First-principles data

According to r2SCAN+rVV10, Sr8Ga2O (space group C2/m) has a partial DOS of Sr 4d states at EF per eV and Sr atom of 0.45, a partial DOS of Ga 4s states at EF per eV and Ga atom of 0.015, a partial DOS of Ga 4p states at EF per eV and Ga atom of 0.42 and a partial DOS of O 2p states at EF per eV and O atom of 0.036. According to r²SCAN, BaMg2Sn2 (space group P4/nmm) has a partial DOS of Ba 5d states at EF per eV and Ba atom of 0.16, a partial DOS of Sn 5s states at EF per eV and Sn atom of 0.020 and a partial DOS of Sn 5p states at EF per eV and Sn atom of 0.28. At the r²SCAN level, MoNi9Si2 (space group P4/mmm) shows a partial DOS of Mo 4d states at EF per eV and Mo atom of 1.99, a partial DOS of Ni 3d states at EF per eV and Ni atom of 0.60 and a partial DOS of Si 3p states at EF per eV and Si atom of 0.36. According to r²SCAN, CaRhAs (space group P213) has a partial DOS of Ca 3d states at EF per eV and Ca atom of 0.14, a partial DOS of Rh 4d states at EF per eV and Rh atom of 0.26, a partial DOS of As 4s states at EF per eV and As atom of 0.012 and a partial DOS of As 4p states at EF per eV and As atom of 0.21. At the r²SCAN level, MgZrNiCu (space group F-43m) shows a partial DOS of Zr 4d states at EF per eV and Zr atom of 1.45, a partial DOS of Ni 3d states at EF per eV and Ni atom of 0.64 and a partial DOS of Cu 3d states at EF per eV and Cu atom of 0.20. According to r²SCAN, CaCuGa (space group C2/m) has a partial DOS of Ca 3d states at EF per eV and Ca atom of 0.40, a partial DOS of Cu 3d states at EF per eV and Cu atom of 0.094, a partial DOS of Ga 4s states at EF per eV and Ga atom of 0.047 and a partial DOS of Ga 4p states at EF per eV and Ga atom of 0.54. At the r²SCAN level, ScW (space group P4/nmm) shows a partial DOS of Sc 3d states at EF per eV and Sc atom of 0.51 and a partial DOS of W 5d states at EF per eV and W atom of 0.67. At the r²SCAN level, LaRhAuSi2 (space group I-4m2) shows a partial DOS of La 5d states at EF per eV and La atom of 0.68, a partial DOS of La 4f states at EF per eV and La atom of 0.086, a partial DOS of Rh 4d states at EF per eV and Rh atom of 1.17, a partial DOS of Au 5d states at EF per eV and Au atom of 0.21 and a partial DOS of Si 3p states at EF per eV and Si atom of 0.38. According to r²SCAN, CaMgAu2Al2 (space group P-3m1) has a partial DOS of Ca 3d states at EF per eV and Ca atom of 0.37, a partial DOS of Au 5d states at EF per eV and Au atom of 0.065 and a partial DOS of Al 3p states at EF per eV and Al atom of 0.52. At the r²SCAN level, Y4CoAu3 (space group P4/mmm) shows a partial DOS of Y 4d states at EF per eV and Y atom of 0.61, a partial DOS of Co 3d states at EF per eV and Co atom of 0.29 and a partial DOS of Au 5d states at EF per eV and Au atom of 0.078. According to r²SCAN, Ba2AgAl4Ge3 (space group P-4m2) has a partial DOS of Ba 5d states at EF per eV and Ba atom of 0.33, a partial DOS of Ag 4d states at EF per eV and Ag atom of 0.038, a partial DOS of Al 3p states at EF per eV and Al atom of 0.25, a partial DOS of Ge 4s states at EF per eV and Ge atom of 0.057 and a partial DOS of Ge 4p states at EF per eV and Ge atom of 0.12. According to r²SCAN, HfGa2Al6 (space group C2/m) has a partial DOS of Hf 5d states at EF per eV and Hf atom of 0.79, a partial DOS of Ga 4s states at EF per eV and Ga atom of 0.054, a partial DOS of Ga 4p states at EF per eV and Ga atom of 0.21 and a partial DOS of Al 3p states at EF per eV and Al atom of 0.19. At the r²SCAN level, Sr2MgRh4Sn3 (space group P-4m2) shows a partial DOS of Sr 4d states at EF per eV and Sr atom of 0.35, a partial DOS of Rh 4d states at EF per eV and Rh atom of 0.41, a partial DOS of Sn 5s states at EF per eV and Sn atom of 0.051 and a partial DOS of Sn 5p states at EF per eV and Sn atom of 0.41. According to r²SCAN, Ca6Ni2Sn (space group Immm) has a partial DOS of Ca 3d states at EF per eV and Ca atom of 0.33, a partial DOS of Ni 3d states at EF per eV and Ni atom of 0.33, a partial DOS of Sn 5s states at EF per eV and Sn atom of 0.015 and a partial DOS of Sn 5p states at EF per eV and Sn atom of 0.30. According to r²SCAN, ZrTi2Se4 (space group C2/m) has a partial DOS of Zr 4d states at EF per eV and Zr atom of 0.73, a partial DOS of Ti 3d states at EF per eV and Ti atom of 0.79 and a partial DOS of Se 4p states at EF per eV and Se atom of 0.056. According to r²SCAN, Zr6C3ON2 (space group C2/m) has a partial DOS of Zr 4d states at EF per eV and Zr atom of 0.39, a partial DOS of C 2p states at EF per eV and C atom of 0.081, a partial DOS of O 2p states at EF per eV and O atom of 0.083 and a partial DOS of N 2p states at EF per eV and N atom of 0.10. According to r²SCAN, Sc6Pd5Ge (space group P2/m) has a partial DOS of Sc 3d states at EF per eV and Sc atom of 0.63, a partial DOS of Pd 4d states at EF per eV and Pd atom of 0.20, a partial DOS of Ge 4s states at EF per eV and Ge atom of 0.025 and a partial DOS of Ge 4p states at EF per eV and Ge atom of 0.41. At the r²SCAN level, Ba2AuZnSn2 (space group P-6m2) shows a partial DOS of Ba 5d states at EF per eV and Ba atom of 0.39, a partial DOS of Au 5d states at EF per eV and Au atom of 0.19, a partial DOS of Zn 3d states at EF per eV and Zn atom of 0.008, a partial DOS of Sn 5s states at EF per eV and Sn atom of 0.018 and a partial DOS of Sn 5p states at EF per eV and Sn atom of 0.96. According to r²SCAN, Hf6Fe16Si7 (space group Fm-3m) has a partial DOS of Hf 5d states at EF per eV and Hf atom of 0.67, a partial DOS of Fe 3d states at EF per eV and Fe atom of 0.81 and a partial DOS of Si 3p states at EF per eV and Si atom of 0.16. According to r²SCAN, Y5Rh2Cu (space group I4/mcm) has a partial DOS of Y 4d states at EF per eV and Y atom of 0.72, a partial DOS of Rh 4d states at EF per eV and Rh atom of 0.20 and a partial DOS of Cu 3d states at EF per eV and Cu atom of 0.071. At the r²SCAN level, ordered Ta0.5Nb0.5Mo3 (space group P4/mmm) shows a partial DOS of Ta 5d states at EF per eV and Ta atom of 0.26, a partial DOS of Nb 4d states at EF per eV and Nb atom of 0.27 and a partial DOS of Mo 4d states at EF per eV and Mo atom of 0.50. At the r²SCAN level, ThPtAl4Ge2 (space group R-3m) shows a partial DOS of Th 6d states at EF per eV and Th atom of 0.68, a partial DOS of Th 5f states at EF per eV and Th atom of 0.28, a partial DOS of Pt 5d states at EF per eV and Pt atom of 0.072, a partial DOS of Al 3p states at EF per eV and Al atom of 0.14, a partial DOS of Ge 4s states at EF per eV and Ge atom of 0.022 and a partial DOS of Ge 4p states at EF per eV and Ge atom of 0.16. According to r²SCAN, Ca2Zn17 (space group R-3m) has a partial DOS of Ca 3d states at EF per eV and Ca atom of 0.68 and a partial DOS of Zn 3d states at EF per eV and Zn atom of 0.008. At the r²SCAN level, MoRh4Pt7 (space group P-1) shows a partial DOS of Mo 4d states at EF per eV and Mo atom of 1.11, a partial DOS of Rh 4d states at EF per eV and Rh atom of 1.69 and a partial DOS of Pt 5d states at EF per eV and Pt atom of 0.97.